First-principles data

[r2SCAN with HSE06 band edges] Zr3O3N2 (Cm), interstitial O, in the growth that favours it most (remark: further charges may be stable): formation energy (charge -2, Fermi level at VBM) = 6.80 eV
[r2SCAN+rVV10] ScS(100) deposited on Zr(101̄0): work of interfacial separation = 2.00 J m⁻², minimum distance across the interface d_min = 2.49 angstrom, contact potential difference = -1.15 eV
[r2SCAN] SrNi₂P₂ (P4/nmm, No. 129): principal component of the electric field gradient at the strontium site = 0.56 ×10²¹ V/m², asymmetry parameter of the electric field gradient at Sr = 0.00, magnitude of the Sr quadrupole coupling constant = 4.13 MHz, highest nuclear quadrupole resonance frequency of strontium = 0.688 MHz
[r2SCAN+U+rVV10 shifted to the HSE06 gap] RbNiInBr6 (P312): threshold energy for direct absorption of 1 per micrometer = 3.88 eV, calculated absorption onset relative to the band gap = 0.06 eV, threshold energy for direct absorption of 10 per micrometer = 3.94 eV, coefficient of direct absorption for 589 nm light = 0.00 per μm, η_max of an ideal 0.5 μm thick solar cell (direct transitions only) = 0.1 %
[r2SCAN+U] BaFeRhO₆ (P312, No. 149), for T = 300 K: phonon thermal conductivity along the a axis = 7.0 W/mK, LTC along the b-axis = 7.0 W/mK, lattice thermal conductivity along the c axis = 3.1 W/mK
[r2SCAN+rVV10 with HSE06 band edges] CdCl₂(0001) on Ge₂Sb₂Te₅(0001): VBO (CdCl₂ relative to Ge₂Sb₂Te₅) = -4.17 eV, CBO (CdCl₂ relative to Ge₂Sb₂Te₅) = 0.361 eV
[r2SCAN] HfCo₂Si₂ (I4/mmm, No. 139), (116) slab, non-spin-polarized: specific surface energy = 2.28 J m⁻²
[HSE06] Ge₃Si₆C (R3m, No. 160): calculated E_g = 0.00 eV
[HSE06] CaCu₅Si (P4/mmm, No. 123): calculated E_g = 0.00 eV
[PBEsol] K2CdGeCl6 (R3): min. optical phonon freq. at Γ (imag. as negative) = 27.82 cm-1, one-third of the trace of the high-frequency dielectric tensor = 3.936, isotropically averaged refractive index n(λ → ∞) = 1.984
[r2SCAN] Mn₂NiRhN (P4/mmm, No. 123): ΔH_f = -0.38 eV atom⁻¹
[r2SCAN] Sc6Co5 (I4/mmm): maximum local magnetic moment = 1.26 Bohr magnetons, magnetization = 0.11 T, unsigned degree of spin polarisation at E_F = 40 %, FM stabilisation energy against the most favourable competing order = 6 meV per magnetic atom